compound, symmetry, system, functional, result
SrCaSn2O6, Pmn2_1, holes, r2SCAN+SOC, Seebeck coefficient at 900 K (doping 1e+18 per cm³) 833 μV/K; Seebeck coefficient at 900 K (doping 1e+19 per cm³) 635 μV/K; Seebeck coefficient at 900 K (doping 1e+20 per cm³) 437 μV/K; Seebeck coefficient at 900 K (doping 1e+21 per cm³) 241 μV/K
Hf2TaZn6, P6/mmm, -, DFT (r2SCAN), volume 15.9 Å³/atom
VZn5Ag2, I4/mmm, on the lattice of VAu5Ag2, PBEsol+DMFT, largest lasting moment of a d shell in the paramagnet 3.172 μB; largest instantaneous moment of a d shell 3.504 μB
CoNiBe2, Pmc2_1, (011) face, DFT (r2SCAN), surface energy 2.49 J/m2
CaPt3Ge, P4mm, -, DFT (r2SCAN), states at the Fermi level 0.23 per eV per atom
MgPd2Ga, P4/mmm, -, DFT (r2SCAN), formation energy -0.68 eV/atom
BaLa, P4/nmm, -, DFT (r2SCAN), magnetic moment 0.05 μB/atom
monoclinic zirconium dioxide, -, Sc-C pair (Sc_Zr–C_O), hybrid DFT (HSE06), transition level above valence band (+1/-3) 3.31 eV; transition level below conduction band (+1/-3) 1.89 eV
InGa2, I4/mmm, -, DFT (r2SCAN), calculated band gap 0.00 eV
Ac2SnI2, R-3m, -, r2SCAN+rVV10, energy above hull 0.0 meV/atom; cohesive energy 4.22 eV/atom; density 6.23 g/cm³; formation energy with spin-orbit coupling -1.401 eV/atom
CuHg2AlS4, I-4, "Si substituting for Al (Si_Al), at the chemical potential limit most favorable to the defect", r2SCAN with HSE06 band edges, formation energy with Fermi level in mid gap -0.05 eV
KEu2Cl6, P-31m, -, r2SCAN+rVV10, plasma frequency 0.23 eV; rms Fermi velocity 0.23 ×10⁵ m/s; resistivity times mean free path 217 ×10⁻¹⁶ Ω m²; lowest plasma frequency 0.09 eV; highest plasma frequency 0.28 eV; resistivity times mean free path along best axis 154 ×10⁻¹⁶ Ω m²